First-principles data

r2SCAN gives Ba$_{8}$Pt$_{3}$Ag$_{2}$ [C2/m] a C$_{11}$ of 27.8 GPa, a C$_{12}$ of 12.7 GPa, a C$_{13}$ of 14.2 GPa, a C$_{22}$ of 31.7 GPa, a C$_{23}$ of 15.6 GPa and a C$_{33}$ of 32.9 GPa.
r2SCAN predicts that TiV$_{2}$S$_{4}$ [C2/m] has a C$_{46}$ of 15.4 GPa.